Simulation summary

At the r2SCAN meta-GGA level, amorphous Fe-Zr-Si-Co alloy (13 at.% Zr, 7 at.% Si and 6 at.% Co, balance Fe) (remark: a learned potential made the glass; some cells are partly ordered) shows a density of 7.35 g/cm³.

According to r2SCAN meta-GGA, V2YGdO8 (I-4m2, no. 119) has an electrons per atom (filled shells, Gd 5d) of 1.1, a band centre from the valence band top (filled shells, Gd 5d) of -2.54 eV, an electrons per atom (filled shells, Gd 4f) of 7.1, a band centre from the valence band top (filled shells, Gd 4f) of -1.82 eV, an electrons per atom (filled shells, Y 4d) of 1.1 and a band centre from the valence band top (filled shells, Y 4d) of -2.54 eV.

According to r2SCAN meta-GGA, Zn3KCs4F12 (Im-3m, no. 229) has an absorption of a small sphere in water (400 to 700 nm) of 4.3 μm²/μm³ and an absorption of a small sphere in water (700 to 1350 nm) of 1.2 μm²/μm³.

According to r2SCAN shifted to the HSE06 gap, CaYCuSe3 (P21/m) has a theoretical onset above band gap of 0.84 eV, an onset of direct absorption at 10 per μm of 3.27 eV, a direct absorption at 589 nm of 0.35 per μm and an efficiency of an ideal solar cell 0.5 μm thick by direct absorption of 10.7 %.

According to r2SCAN+U, CoAg7F12 (P-1, no. 2) has a mean Bader basin volume (Ag) of 17.3 Å³, a mean Bader basin volume (Co) of 7.3 Å³ and a mean Bader basin volume (F) of 12.5 Å³.

According to r2SCAN+U, manganic fluoride (C2/c, no. 15) has a bulk modulus of 26 GPa.

According to r2SCAN meta-GGA, silicon(IV) oxide (Cmc2_1, no. 36) has a nearest neighbours (Si–O) of 1.60 Å.

According to r2SCAN meta-GGA, Sn6GaLa3 (Cmmm, no. 65) has an elastic constant (C11) of 104 GPa, an elastic constant (C12) of 40.3 GPa, an elastic constant (C13) of 40.5 GPa, an elastic constant (C22) of 63.0 GPa, an elastic constant (C23) of 44.6 GPa and an elastic constant (C33) of 92.2 GPa.

At the HSE06 hybrid DFT level, C10H12FeN6O2PdS4 (10-1) (P-1, no. 2) (outermost layer N (out of CHN), subsurface half a plane of H, half a plane of C, H, C, H (out of CHN), HS and O, from the bulk band edges) shows a surface electron affinity of 4.27 eV.

At the vdW-DF3-opt2 level, spinel tritin tetranitride (Fd-3m, no. 227) shows an elastic constant C33 of 252 GPa, an elastic constant C44 of 127 GPa and an elastic constant C66 of 127 GPa.

According to r2SCAN meta-GGA, GaZn2Ni3 (P-3m1, no. 164) has a colour CIELAB (L*) of 77, a colour CIELAB (a*) of -2, a colour CIELAB (b*) of 16 and a colour CIELAB (C*) of 16.

According to revTPSS, BiAgP2Se6 (R-3, no. 148) has an energy of formation of -0.18 eV/atom.

At the r2SCAN+rVV10 level, Fr2PdCl6 (Fm-3m) shows a nearest neighbours (Pd–Cl) of 2.34 Å and a nearest neighbours (Fr–Cl) of 3.65 Å.

According to HSE06 hybrid DFT, Cu on Ti's site in rutile TiO2 (P42/mnm) (remark: further charges may be stable) has an emission width at 300 K (electron capture at charge -1) of 0.63 eV.

According to r2SCAN meta-GGA, IrTi3C (Imma, no. 74) has a resistivity times mean free path along worst axis of 14.7 ×10⁻¹⁶ Ω m².

According to r2SCAN+U, WZrMn2O8 (Cmmm, no. 65) has a net moment of 0.00 μB/atom.